r2SCAN gives TiRhPdSe$_4$ in Cm an imaginary dielectric function ε$_2$ (interband only) at 0.5 eV of 31, an imaginary dielectric function ε$_2$ (interband only) at 0.75 eV of 28, an imaginary dielectric function ε$_2$ (interband only) at 1 eV of 25, an imaginary dielectric function ε$_2$ (interband only) at 1.25 eV of 25, an imaginary dielectric function ε$_2$ (interband only) at 1.5 eV of 25 and an imaginary dielectric function ε$_2$ (interband only) at 2 eV of 15. SCAN+rVV10 gives SnTe$_2$ in I4/mmm a calculated band gap E$_g$ of 0.0 eV.